{"formula": "F3 Pm1", "sg": "I4/mmm, No. 139", "xc": "r2SCAN shifted to the HSE06 gap", "refractive index at long wavelengths": 1.69, "electronic permittivity": 2.84, "refractive index at 589 nm": 1.70, "birefringence at long wavelengths": 0.019, "birefringence at 589 nm": 0.020, "Abbe number": 83}
{"formula": "Ca1 Cl8 Mn3", "sg": "R-3m, No. 166", "xc": "r2SCAN+U+rVV10 shifted to the HSE06 gap", "refractive index at long wavelengths": 1.78, "electronic permittivity": 3.17, "refractive index at 589 nm": 1.81, "birefringence at long wavelengths": 0.044, "birefringence at 589 nm": 0.047, "Abbe number": 42}